| Formula | Symmetry | Functional | Result |
|---|---|---|---|
| AlZnY₄ | P4/mmm | r2SCAN | states at the Fermi level per eV per atom of its element (Y 4d) 0.66; states at the Fermi level per eV per atom of its element (Zn 3d) 0.008; states at the Fermi level per eV per atom of its element (Al 3p) 0.22 |
| Sc2PdGe2 | P4/mbm | r2SCAN | states at the Fermi level per eV per atom of its element (Sc 3d) 0.85; states at the Fermi level per eV per atom of its element (Pd 4d) 0.37; states at the Fermi level per eV per atom of its element (Ge 4s) 0.043; states at the Fermi level per eV per atom of its element (Ge 4p) 0.25 |
| Sc₂GeAs | R3̄m | r2SCAN | states at the Fermi level per eV per atom of its element (Sc 3d) 0.42; states at the Fermi level per eV per atom of its element (Ge 4s) 0.005; states at the Fermi level per eV per atom of its element (Ge 4p) 0.73; states at the Fermi level per eV per atom of its element (As 4s) 0.004; states at the Fermi level per eV per atom of its element (As 4p) 0.085 |
| Ba8PtGa2 | C2/m | r2SCAN+rVV10 | states at the Fermi level per eV per atom of its element (Ba 5d) 0.54; states at the Fermi level per eV per atom of its element (Pt 5d) 0.030; states at the Fermi level per eV per atom of its element (Ga 4s) 0.025; states at the Fermi level per eV per atom of its element (Ga 4p) 0.65 |
| Y2RuIrAl | Imm2 | r2SCAN | states at the Fermi level per eV per atom of its element (Y 4d) 0.40; states at the Fermi level per eV per atom of its element (Ru 4d) 0.56; states at the Fermi level per eV per atom of its element (Ir 5d) 0.29; states at the Fermi level per eV per atom of its element (Al 3p) 0.32 |
| PdNiLi₂H₆ | Fm3̄m | r2SCAN | states at the Fermi level per eV per atom of its element (Ni 3d) 0.29; states at the Fermi level per eV per atom of its element (Pd 4d) 0.25; states at the Fermi level per eV per atom of its element (H 1s) 0.077 |
| InZnAu₂ | Pmmn | r2SCAN | states at the Fermi level per eV per atom of its element (Au 5d) 0.090; states at the Fermi level per eV per atom of its element (Zn 3d) 0.005; states at the Fermi level per eV per atom of its element (In 5s) 0.11; states at the Fermi level per eV per atom of its element (In 5p) 0.48 |
| GaAl11 | P6/mmm | r2SCAN | states at the Fermi level per eV per atom of its element (Ga 4s) 0.12; states at the Fermi level per eV per atom of its element (Ga 4p) 0.26; states at the Fermi level per eV per atom of its element (Al 3p) 0.26 |
| Cu₁₄PdSi | Amm2 | r2SCAN | states at the Fermi level per eV per atom of its element (Pd 4d) 0.25; states at the Fermi level per eV per atom of its element (Cu 3d) 0.11; states at the Fermi level per eV per atom of its element (Si 3p) 0.53 |
| Cu₃Mg₂ | Cmce | r2SCAN | states at the Fermi level per eV per atom of its element (Cu 3d) 0.080 |
| Pd₃Ni₂Fe₃ | Pmmm | r2SCAN | states at the Fermi level per eV per atom of its element (Fe 3d) 0.58; states at the Fermi level per eV per atom of its element (Ni 3d) 0.49; states at the Fermi level per eV per atom of its element (Pd 4d) 0.22 |
| IrZn4Ga | C2/c | r2SCAN | states at the Fermi level per eV per atom of its element (Ir 5d) 0.23; states at the Fermi level per eV per atom of its element (Zn 3d) 0.004; states at the Fermi level per eV per atom of its element (Ga 4s) 0.019; states at the Fermi level per eV per atom of its element (Ga 4p) 0.20 |